trigonal Au2La2MgSn (P3m1, no. 156)
functional: PBE
unit cell volume: 161.0 Å³
number of atoms in the cell: 6

hexagonal Pt2SnY (P63/mmc, no. 194)
functional: r2SCAN+rVV10
unit cell volume: 159.4 Å³
number of atoms in the cell: 8

monoclinic Ba2O18Te3V4 (C2/c, no. 15)
functional: HSEsol
unit cell volume: 1604 Å³
number of formula units Z: 4
volume per atom: 14.85 Å³

tetragonal Au2Zr3 (I4/mmm, no. 139)
functional: r²SCAN
unit cell volume (Z = 2): 206.2 Å³

orthorhombic K2P2Sn (Ibam, no. 72)
functional: r2SCAN+rVV10
unit cell volume: 617.2 Å³
number of formula units Z: 4

trigonal BN4Sc3 (P3m1, no. 156)
functional: LDA
unit cell volume: 95.73 Å³
number of formula units Z: 1

triclinic C13H17Cl2N5O2Pt (P-1, no. 2)
functional: rVV10
unit cell volume: 836.5 Å³
number of atoms in the cell: 80

orthorhombic AgBaSe3Y (Cmcm, no. 63)
functional: r²SCAN
unit cell volume (Z = 4): 653.1 Å³

rhombohedral B3N7Si3 (R3, no. 146)
functional: r²SCAN
unit cell volume (hexagonal axes): 317.9 Å³
number of formula units Z: 3

monoclinic Ge2Na3PaSe6 (C2/m, no. 12)
functional: r2SCAN+rVV10
unit cell volume: 586.6 Å³
number of atoms in the cell: 24
volume per atom: 24.44 Å³

hexagonal Lu3O (P6322, no. 182)
functional: PBEsol
unit cell volume (8 atoms): 162.2 Å³

tetragonal AuGaZn4 (P4/mmm, no. 123)
functional: r²SCAN
unit cell volume: 92.92 Å³
number of formula units Z: 1

cubic BiCa2O6Ru (Fm-3m, no. 225)
functional: HSE06
unit cell volume: 570.0 Å³
number of atoms in the cell: 40
volume per atom: 14.25 Å³

TaTe2 (R-3m)
functional: HSE06+D3(BJ)
unit cell volume (hexagonal axes): 441.3 Å³
number of atoms in the cell: 18

CsBiF4 (R-3m)
functional: LDA
unit cell volume (hexagonal axes): 332.7 Å³
number of formula units Z: 3

monoclinic Ag3Cl4Li (C2/m, no. 12)
functional: PET-MAD-S 1.6 (machine-learned potential)
unit cell volume: 326.9 Å³
number of atoms in the cell: 16